{"compound": "Sr2Au3Zn4Al", "space_group": "P-4m2", "method": "r2SCAN", "imaginary part of the dielectric constant due to interband transitions at 3 eV": 5.9, "imaginary part of the dielectric constant due to interband transitions at 5 eV": 5.6}
{"compound": "amorphous Si66Y34 oxynitride with 18% N", "method": "a learned potential", "mass density (ρ) [g cm⁻³]": 3.472, "number of atoms per unit volume [atoms/nm³]": 74.623, "⟨CN_cation⟩": 4.865}
{"compound": "barium nickel fluoride (BaNiF₄)", "space_group": "Cmc2₁, no. 36", "method": "r²SCAN+U", "remark": "without scattering by spins", "lattice thermal conductivity along the a axis at room temperature from the Boltzmann transport equation with r2SCAN+U [W/mK]": 1.77, "lattice thermal conductivity along the b axis at room temperature (BTE, r2SCAN+U) [W/mK]": 1.13, "lattice thermal conductivity along the c axis at room temperature (BTE, r2SCAN+U) [W/mK]": 1.59, "largest principal value of the r2SCAN+U BTE lattice thermal conductivity tensor at room temperature [W/mK]": 1.77, "average κL at room temperature without isotope scattering (r2SCAN+U, phonon BTE) [W/mK]": 1.50}
{"compound": "CuZnGa₂", "space_group": "P2₁/m, no. 11", "method": "r2SCAN", "ΔHf [eV/atom]": 0.01}